CsYUSe5 (Cmcm) / r2SCAN+rVV10 / average atomic basin volume of cesium from Bader analysis 37.0 Å3 / average atomic basin volume of yttrium from Bader analysis 15.0 Å3 / average atomic basin volume of uranium from Bader analysis 20.1 Å3 / average atomic basin volume of selenium from Bader analysis 34.4 Å3
orthorhombic RbMgInF6 (Imma) / DFT (r2SCAN) / average atomic basin volume of rubidium from Bader analysis 29.8 Å3 / average atomic basin volume of magnesium from Bader analysis 4.4 Å3 / average atomic basin volume of indium from Bader analysis 11.1 Å3 / average atomic basin volume of fluorine from Bader analysis 16.2 Å3
orthorhombic MnPt5Zn6 (Cmmm) / DFT (r2SCAN) / average atomic basin volume of manganese from Bader analysis 11.4 Å3 / average atomic basin volume of platinum from Bader analysis 18.9 Å3 / average atomic basin volume of zinc from Bader analysis 10.8 Å3
orthorhombic Ca3Ir2Ge2 (Pbcm) / DFT (r2SCAN) / average atomic basin volume of calcium from Bader analysis 14.2 Å3 / average atomic basin volume of iridium from Bader analysis 28.9 Å3 / average atomic basin volume of germanium from Bader analysis 25.3 Å3
trigonal CaMgGa2Al2 (P-3m1) / DFT (r2SCAN) / average atomic basin volume of calcium from Bader analysis 14.5 Å3 / average atomic basin volume of magnesium from Bader analysis 6.6 Å3 / average atomic basin volume of gallium from Bader analysis 31.2 Å3 / average atomic basin volume of aluminum from Bader analysis 18.1 Å3
Tl3InU2Se6 (C2/m) / r2SCAN+rVV10 / average atomic basin volume of thallium from Bader analysis 30.9 Å3 / average atomic basin volume of indium from Bader analysis 19.2 Å3 / average atomic basin volume of uranium from Bader analysis 22.0 Å3 / average atomic basin volume of selenium from Bader analysis 32.1 Å3
monoclinic RbTl2U3Se8 (Cm) / r2SCAN+rVV10 / average atomic basin volume of rubidium from Bader analysis 29.6 Å3 / average atomic basin volume of thallium from Bader analysis 36.1 Å3 / average atomic basin volume of uranium from Bader analysis 20.7 Å3 / average atomic basin volume of selenium from Bader analysis 37.6 Å3
trigonal Na14Cd2O9 (P-3) / DFT (r2SCAN) / average atomic basin volume of sodium from Bader analysis 9.3 Å3 / average atomic basin volume of cadmium from Bader analysis 19.8 Å3 / average atomic basin volume of oxygen from Bader analysis 22.0 Å3